Computed values

Calculations on holes in 6R-CaSi2 [R-3m] with HSE06 + SOC yield a Seebeck coefficient at 600 K (doping 1e+18 per cm³) of -21 μV/K, a Seebeck coefficient at 600 K (doping 1e+19 per cm³) of -21 μV/K and a Seebeck coefficient at 600 K (doping 1e+20 per cm³) of -21 μV/K.
With r²SCAN, we obtain for a (1 1 0) slab of LaB6 [Pm-3m] (terminated by half a plane of LaB2, with 2 B beneath) an outer atoms move out from slab middle (La) of -0.25 Å and an outer atoms move out from slab middle (B) of -0.07 Å.
Calculations on amorphous As15Ge10Sb10Te65 with r2SCAN+D3 (remark: a learned potential made the glass) yield a calculated gap without tail states of 0.976 eV.
With r²SCAN, we obtain for Y2O2Te [I4/mmm] (carriers: electrons, per-atom: 0.1) a superconducting temperature with 0.1 electrons per atom in r2SCAN of 0.0 K, a superconducting temperature by anisotropic theory with 0.1 electrons per atom in r2SCAN of 0.0 K, an electron-phonon coupling λ with 0.1 electrons per atom in r2SCAN of 0.090 and a logarithmic mean energy of the phonons that couple with 0.1 electrons per atom in r2SCAN of 24.6 meV.
Calculations on C6H14S5 [C2] (at 3 GPa) with DSH yield a calculated band gap of 6.10 eV.
With r²SCAN, we obtain for SrYAu2Ge2 [P-3m1] a nearest neighbours (Au–Ge) of 2.53 Å, a nearest neighbours (Y–Au) of 3.16 Å and a nearest neighbours (Sr–Ge) of 3.40 Å.
With HSE06, we obtain for CaAg2S2 [P-3m1] (at 5 GPa) a calculated smallest direct gap of 1.990 eV, a hole mass (harmonic mean over directions) of 0.465 m_e and a median energy of the optical transitions of 6.779 eV.
Calculations on Na2Pb2S3 [C2/m] with PET-OMAD-S (machine-learned potential) yield a lowest optical phonon at the zone centre (negative if imaginary) of 40.34 cm⁻¹.
Calculations on YPd4P2 [Cmmm] with r²SCAN yield a resistivity times mean free path along worst axis of 17.5 ×10⁻¹⁶ Ω m².
Calculations on BaPt2ZnIn [I-4m2] with r²SCAN yield a shear modulus of 21.6 GPa, a Young's modulus of 59.8 GPa, a Poisson ratio of 0.38, a density of 10.4 g/cm³, a hydrostatic bulk modulus of 83.1 GPa and a universal anisotropy index of 0.38.
Calculations on Ta5Sb [Cmmm] with r²SCAN yield a nearest neighbours (Ta–Ta) of 2.83 Å and a nearest neighbours (Ta–Sb) of 2.90 Å.
Calculations on the point defect V_Se in Sn2TeSe6 [C2/m] (Wyck. 4i, x/a = 0.17, y/b = 0, z/c = 0.09) with r2SCAN+rVV10 with HSE06 band edges (remark: further charges may be stable) yield a transition level above valence band (+2/0) of 0.29 eV and a transition level below conduction band (+2/0) of 0.30 eV.
Calculations on OsO3F2 [P21/c] with r2SCAN+rVV10 yield a formation energy of -1.36 eV per atom.
Calculations on Ti2Ta3 [R-3m] with PBEsol yield an elastic constant C33 of 235.6 GPa, an elastic constant C44 of 38.97 GPa, a Drude plasma energy (mean over directions) of 5.661 eV, a Drude plasma energy (in the basal plane) of 5.595 eV, a Drude plasma energy (along c) of 5.791 eV and a resistivity times mean free path, ρλ (mean over directions) of 5.991 10⁻¹⁶ Ω m².
Calculations on LaPtZn2Ge [Imm2] with r²SCAN yield a field gradient Vzz (La) of -0.77 ×10²¹ V/m², a field gradient's asymmetry (La) of 0.49, a quadrupole coupling size (La) of 3.86 MHz, a highest NQR line (La) of 0.806 MHz, a field gradient Vzz (Ge) of 5.93 ×10²¹ V/m² and a field gradient's asymmetry (Ge) of 0.26.
With HSE06, we obtain for ZnCoCr4O8 [F-43m] a calculated least direct gap of 4.32 eV.
Calculations on K5AuAs2 [P63/mmc] with HSE06 + SOC yield a undoped carriers of each sign (600 K) of 6.3e+15 per cm³ and a undoped carriers of each sign (900 K) of 2.9e+17 per cm³.
Calculations on LiBa2Cu3O6 [Fmmm] with r²SCAN yield a magnetic moment of 0.00 μB per atom.
With r²SCAN, we obtain for Y4Cu3Al [Pmm2] a shear modulus of 17.0 GPa, a Young's modulus of 47.0 GPa, a Poisson ratio of 0.38, a density of 5.29 g/cm³, a hydrostatic bulk modulus of 67.2 GPa and a universal anisotropy index of 5.7.
Calculations on the (100) surface of Zr2Co2Al [Immm] (8.0 Å film) with r²SCAN yield a mean distance to the nearest neighbour of 2.464 Å, a distance between the film's outermost nuclei of 6.307 Å and a shortest distance between two atoms of 2.291 Å.
With r²SCAN, we obtain for Ca6GeO8 [Fm-3m] a gap slope with pressure of 33.4 meV/GPa, a calculated gap slope with log volume of -3.87 eV, a calculated least direct gap slope with log volume of -3.41 eV and a hydrostatic bulk modulus of 116 GPa.
Calculations on Au2InAl [P21/m] with r²SCAN yield a wavelength (dip in reflectance) of 520 nm and a reflectance (dip in reflectance) of 71 %.
With optB88-vdW, we obtain for SrHg2As2 [R-3m] a lowest optical phonon at the zone centre (negative if imaginary) of 31.66 cm⁻¹.
With r²SCAN, we obtain for La5Ru2Pt [I4/mcm] a formation energy of -0.51 eV per atom.